Computed values

EuPb (space group P4/mmm, no. 123) was studied in r2SCAN, where its imaginary dielectric function ε_2 (interband only) at 0.5 eV equals 36, its imaginary dielectric function ε_2 (interband only) at 0.75 eV equals 43, its imaginary dielectric function ε_2 (interband only) at 1 eV equals 38, its imaginary dielectric function ε_2 (interband only) at 1.25 eV equals 22, its imaginary dielectric function ε_2 (interband only) at 1.5 eV equals 16 and its imaginary dielectric function ε_2 (interband only) at 2 eV equals 15.

The (100) surface of YbNi2Ge2 (space group I4/mmm) (6.0 Å film) was studied in TASK, where its vacuum work function equals 3.57 eV.